According to HSE06, BaAuBSe3 in C2/m (at 6 GPa) has a lowest optical phonon at the zone centre (negative if imaginary) of 23.83 cm⁻¹.

At the r2SCAN level, TiCr2SiC4 in P3m1 shows a lowest optical phonon at the zone centre (negative if imaginary) of 132.5 cm⁻¹.

According to r2SCAN, Sr2TaNO3 in No. 63 has a lowest optical phonon at the zone centre (negative if imaginary) of -62.17 cm⁻¹.

At the PBEsol level, ZrPtGe in P21/m shows a lowest optical phonon at the zone centre (negative if imaginary) of 69.19 cm⁻¹.

According to PET-OMAD-S (machine-learned potential), ordered Cs0.25K0.75Cl in No. 65 ((010)-plane biaxial strain: +3%) has a lowest optical phonon at the zone centre (negative if imaginary) of 45.11 cm⁻¹.

At the r2SCAN level, Pt3Rh in No. 221 shows a lowest optical phonon at the zone centre (negative if imaginary) of 126.2 cm⁻¹.

According to MACE-MPA-0 (machine-learned potential), RuRhGaGe in No. 216 has a lowest optical phonon at the zone centre (negative if imaginary) of 160.2 cm⁻¹.

According to PET-OMAD-S (machine-learned potential), AgInS2 in P3m1 (on the lattice of AgInSe2) has a lowest optical phonon at the zone centre (negative if imaginary) of 42.89 cm⁻¹.

At the CHGNet 0.3.0 (machine-learned potential) level, Si3C in No. 44 (under biaxial strain of -4.5% in the (001) plane, other dimensions fixed) shows a lowest optical phonon at the zone centre (negative if imaginary) of 61.10 cm⁻¹.

At the PBEsol level, TiAl7 in No. 225 shows a lowest optical phonon at the zone centre (negative if imaginary) of 128.7 cm⁻¹, an electron-phonon coupling constant λ of 0.609 and an electrons' mean free path at 300 K of 5.361 nm.

At the r2SCAN level, Nb4Ni in No. 12 shows a lowest optical phonon at the zone centre (negative if imaginary) of 101.4 cm⁻¹.

At the PET-OMAD-S (machine-learned potential) level, Y2ZrN3 in P-3m1 (at 4 GPa) shows a lowest optical phonon at the zone centre (negative if imaginary) of 141.1 cm⁻¹.

At the r2SCAN level, Ru7Ni in No. 225 shows a lowest optical phonon at the zone centre (negative if imaginary) of 85.94 cm⁻¹.

According to PBEsol, Ta2WSiC4 in No. 156 ((0001)-plane biaxial strain: -1.6%) has a lowest optical phonon at the zone centre (negative if imaginary) of 50.27 cm⁻¹.

At the PBEsol level, GeSi5C6 in No. 146 shows a lowest optical phonon at the zone centre (negative if imaginary) of 218.3 cm⁻¹, a mean electronic relative permittivity of 7.316, a long-wavelength refractive index (mean over directions) of 2.705 and a birefringence (extraordinary less ordinary index) of 0.065.

At the rev-vdW-DF2 level, HgI in No. 139 shows a lowest optical phonon at the zone centre (negative if imaginary) of 26.37 cm⁻¹.

According to HSE06+D3(BJ), N2S3O in No. 9 (under 4 GPa) has a lowest optical phonon at the zone centre (negative if imaginary) of 84.63 cm⁻¹.

According to PET-OMat-S (machine-learned potential), B-type Lu2O3 has a lowest optical phonon at the zone centre (negative if imaginary) of 66.96 cm⁻¹.

According to PBEsol, V5ReRu4 in No. 123 has a lowest optical phonon at the zone centre (negative if imaginary) of 65.41 cm⁻¹.

According to PET-MAD-S 1.6 (machine-learned potential), CaYAgIn in No. 216 has a lowest optical phonon at the zone centre (negative if imaginary) of 57.86 cm⁻¹.

According to r2SCAN, beta-Bi2Ti4O11 (+1% strain along the [010] axis, no transverse cell relaxation) has a lowest optical phonon at the zone centre (negative if imaginary) of -64.20 cm⁻¹.

At the r2SCAN level, V2Fe in No. 69 (remark: doubtful) shows a lowest optical phonon at the zone centre (negative if imaginary) of 169.6 cm⁻¹.

According to r2SCAN, Li2CdSiSe4 in No. 82 (-2.4% strain along the [100] axis, no transverse cell relaxation) has a lowest optical phonon at the zone centre (negative if imaginary) of 57.21 cm⁻¹.

At the PBEsol level, Ta2AgPt5 in No. 123 shows a lowest optical phonon at the zone centre (negative if imaginary) of 87.65 cm⁻¹, a resistivity from phonons at 300 K (in the basal plane) of 17.55 μΩ cm, a resistivity from phonons at 300 K (along c) of 16.92 μΩ cm, an electron-phonon coupling constant λ of 0.213 and an electrons' mean free path at 300 K of 11.38 nm.

According to HSE06, Au3VSe4 in No. 215 has a lowest optical phonon at the zone centre (negative if imaginary) of 29.36 cm⁻¹.

At the PBEsol level, LiSeSbS in No. 6 (using the LiSeAsS cell parameters) shows a lowest optical phonon at the zone centre (negative if imaginary) of 88.28 cm⁻¹.

At the r2SCAN level, Co3Si in P63/mmc (+2.4% uniaxial strain along [0001]) shows a lowest optical phonon at the zone centre (negative if imaginary) of 59.68 cm⁻¹.

According to PBEsol, Cs4Au2PBi in No. 38 has a lowest optical phonon at the zone centre (negative if imaginary) of 23.37 cm⁻¹.

According to HSE06, NbRuIrCo in No. 47 (under biaxial strain of +1.6% in the (001) plane, other dimensions fixed) has a lowest optical phonon at the zone centre (negative if imaginary) of 139.8 cm⁻¹.

At the HISS level, KCaYF6 in No. 174 shows a lowest optical phonon at the zone centre (negative if imaginary) of 59.15 cm⁻¹.

At the PET-MAD-S 1.6+D3(BJ) (machine-learned potential) level, K6GaBAs4 in C2 shows a lowest optical phonon at the zone centre (negative if imaginary) of 29.80 cm⁻¹.

At the LDA level, Cs3OI in Pm-3m shows a lowest optical phonon at the zone centre (negative if imaginary) of -97.07 cm⁻¹.